Calculated properties

Crystal  Symmetry  System  Theory  Remark  Result
In₆WO₁₂  R3̄  chromium substituting for indium  HSE  further charges may be stable  zero-phonon energy for electron capture at a centre of charge +1 2.06 eV; Franck-Condon shift d_FC for capture of an electron by a center of charge +1 1.65 eV; ⟨ħω⟩ (e⁻ capture, initial q = +1) 68 meV; HR factor S, lower limit (e⁻ capture, charge state +1) 24.3; classical nonradiative multiphonon (NMP) barrier for electron capture in charge state +1 0.03 eV
FrSc(SeO₄)₂  P3̄  francium interstitial  r²SCAN with HSE06 band edges  -  ZPL for capture of a valence-band hole (initial charge state -1) 4.07 eV; E_rel (h⁺ capture at q = -1) 1.34 eV; average phonon energy for hole capture in charge state -1 59 meV; classical NMP hole-capture barrier (initial charge state -1) 1.40 eV; peak emission energy E_em for hole capture at charge -1 (if radiative) 2.74 eV; emission linewidth at 300 K for hole capture by the -1 charge state 0.73 eV
R-Nb2O5  C2/m  Cr on Nb's site  r²SCAN with HSE06 band edges  -  ZPL for capture of a valence-band hole (initial charge state -1) 2.35 eV; E_rel (h⁺ capture at q = -1) 0.79 eV; average phonon energy for hole capture in charge state -1 83 meV; lower bound on the Huang–Rhys factor S for hole capture in charge state -1 9.5; classical NMP hole-capture barrier (initial charge state -1) 0.77 eV; peak emission energy E_em for hole capture at charge -1 (if radiative) 1.56 eV
K₂Au₂SnS₄  P1̄  vacancy on the potassium sublattice, site 2i at 0.03 0.26 0.08  r²SCAN+rVV10 with HSE06 band edges  further charges may be stable  zero-phonon energy for electron capture at a centre of charge 0 2.09 eV; Franck-Condon shift d_FC for capture of an electron by a center of charge 0 0.92 eV; ⟨ħω⟩ (e⁻ capture, initial q = 0) 18 meV; HR factor S, lower limit (e⁻ capture, charge state 0) 50.2; classical nonradiative multiphonon (NMP) barrier for electron capture in charge state 0 0.37 eV; E_em (radiative e⁻ capture, initial charge 0) 1.17 eV
SrSi₇N₁₀  Pc  sulfur substituting for nitrogen, site 2a at 0.2 0.16 0.33  r²SCAN with HSE06 band edges  -  ZPL for capture of a valence-band hole (initial charge state -1) 3.32 eV; E_rel (h⁺ capture at q = -1) 1.40 eV; average phonon energy for hole capture in charge state -1 66 meV; classical NMP hole-capture barrier (initial charge state -1) 0.66 eV; peak emission energy E_em for hole capture at charge -1 (if radiative) 1.92 eV; emission linewidth at 300 K for hole capture by the -1 charge state 0.77 eV
barium hexafluorotitanate (BaTiF₆)  R3̄m  gallium substituting for titanium  r²SCAN with HSE06 band edges  further charges may be stable  zero-phonon energy for electron capture at a centre of charge 0 4.10 eV; Franck-Condon shift d_FC for capture of an electron by a center of charge 0 2.47 eV; ⟨ħω⟩ (e⁻ capture, initial q = 0) 50 meV; HR factor S, lower limit (e⁻ capture, charge state 0) 49.1; classical nonradiative multiphonon (NMP) barrier for electron capture in charge state 0 0.27 eV; E_em (radiative e⁻ capture, initial charge 0) 1.63 eV
magnesium metaphosphate (MgP₂O₆)  C2/c  vacancy on the oxygen sublattice, site 8f at 0.03 0.38 0.4  r²SCAN with HSE06 band edges  further charges may be stable  zero-phonon energy for electron capture at a centre of charge +1 5.71 eV; Franck-Condon shift d_FC for capture of an electron by a center of charge +1 2.01 eV; ⟨ħω⟩ (e⁻ capture, initial q = +1) 89 meV; HR factor S, lower limit (e⁻ capture, charge state +1) 22.6; classical nonradiative multiphonon (NMP) barrier for electron capture in charge state +1 1.69 eV; E_em (radiative e⁻ capture, initial charge +1) 3.69 eV
anhydrite II (calcium sulfate)  -  oxygen interstitial  r²SCAN with HSE06 band edges  -  ZPL for capture of a valence-band hole (initial charge state -2) 4.51 eV; E_rel (h⁺ capture at q = -2) 2.04 eV; average phonon energy for hole capture in charge state -2 39 meV; classical NMP hole-capture barrier (initial charge state -2) 0.75 eV; peak emission energy E_em for hole capture at charge -2 (if radiative) 2.47 eV; emission linewidth at 300 K for hole capture by the -2 charge state 0.83 eV
Sr₂(NO₃)(OH)₃  P6̄2m  fluorine substituting for oxygen, site 3f at 0.81 0 0  r²SCAN with HSE06 band edges  -  zero-phonon energy for electron capture at a centre of charge 0 1.91 eV; Franck-Condon shift d_FC for capture of an electron by a center of charge 0 1.38 eV; ⟨ħω⟩ (e⁻ capture, initial q = 0) 123 meV; HR factor S, lower limit (e⁻ capture, charge state 0) 11.2; classical nonradiative multiphonon (NMP) barrier for electron capture in charge state 0 0.05 eV
Sr₂SmSbO₆  P2₁/c  antisite antimony on the samarium sublattice  r²SCAN with HSE06 band edges  further charges may be stable  zero-phonon energy for electron capture at a centre of charge +1 2.92 eV; Franck-Condon shift d_FC for capture of an electron by a center of charge +1 0.95 eV; ⟨ħω⟩ (e⁻ capture, initial q = +1) 64 meV; HR factor S, lower limit (e⁻ capture, charge state +1) 14.7; classical nonradiative multiphonon (NMP) barrier for electron capture in charge state +1 1.03 eV; E_em (radiative e⁻ capture, initial charge +1) 1.97 eV
Ba6SnNb4O18  R-3m  La on Ba's site, site 6c at 0 0 0.09  r²SCAN with HSE06 band edges  further charges may be stable  ZPL for capture of a valence-band hole (initial charge state 0) 3.99 eV; E_rel (h⁺ capture at q = 0) 0.84 eV; average phonon energy for hole capture in charge state 0 79 meV; lower bound on the Huang–Rhys factor S for hole capture in charge state 0 10.5; classical NMP hole-capture barrier (initial charge state 0) 2.98 eV; peak emission energy E_em for hole capture at charge 0 (if radiative) 3.16 eV
Ag₂CdSiTeSe₃  Cm  nickel substituting for cadmium  r²SCAN+rVV10 with HSE06 band edges  -  ZPL for capture of a valence-band hole (initial charge state -1) 0.81 eV; E_rel (h⁺ capture at q = -1) 0.12 eV; peak emission energy E_em for hole capture at charge -1 (if radiative) 0.69 eV; emission linewidth at 300 K for hole capture by the -1 charge state 0.19 eV